Computed values

formula  space group  theory  V_zz at the Ba nucleus [×10²¹ V/m²]  asymmetry parameter η of the Ba EFG tensor  magnitude of e²qQ/h at the Ba site [MHz]  frequency of the uppermost Ba NQR line [MHz]  V_zz at the Si nucleus [×10²¹ V/m²]  asymmetry parameter η of the Si EFG tensor
BaPt2Si2  C2/m  r²SCAN  -12.8  0.82  73.2  40.5  3.32  0.24